CaAg2O4 [I41/a], electrons / r2SCAN + SOC (remark: The undoped crystal's own electrons and holes change the coefficient by 10 μV/K or more up to 10¹⁸ per cm³ at 900 K, and the second set's often at heavier doping and lower temperature too. Those values hang on the gap, and on giving electrons and holes the same relaxation time. r2SCAN usually makes a gap too narrow. HSE06 gives these bands a gap of 2.48 eV) / maximum S²σ/τ at 300 K 6.4 ×10¹⁰ W/(m K² s) / maximum S²σ/τ at 600 K 15 ×10¹⁰ W/(m K² s) / maximum S²σ/τ at 900 K 21 ×10¹⁰ W/(m K² s)